hybrid DFT (HSE06) run on Tl2SrTe2 [P4/nmm] finished: HSE06 Fermi surface complexity factor for electrons = 3.9, smallest principal electron effective mass (HSE06) = 0.27 m₀, HSE06 conduction-band effective mass in the heavy-mass direction = 0.34 m₀, HSE06 minimum direct CB1–CB2 splitting near the CBM = 1.13 eV, assured electron complexity factor (HSE06) = 3.9, assured DOS mass m_d* for electrons from HSE06 = 0.77 m₀